First-principles data

## hexagonal Ir (P6$_{3}$/mmc)
PBEsol + spin-orbit coupling results
SC gap: 0.13 meV
London length λ$_{L}$: 30 nm
SC coherence length (ξ): 620 nm
Sommerfeld constant γ including the electron-phonon factor (1 + λ): 3.5 mJ/(K² mol of formula units)
DOS at E$_{F}$ summed over both spin channels: 1.00 per eV per atom
unscreened plasma energy ħω_pl: 7.9 eV
expt.: Ir (Fm-3m): Sommerfeld coefficient = 3.27 mJ/(mol K²)